Computed values

Task: estimate the r2SCAN+rVV10 result for the Ce-Ni-Ga compound CeNi2Ga [Pmma].
Answer: unit cell volume 131.1 Å³, number of atoms in the cell 8 and volume per atom 16.39 Å³

Q: What does MACE-MPA-0 (machine-learned potential) give for t-ZrO2?
A: The volume of the unit cell is 70.57 Å³ and the number of atoms in the cell is 6.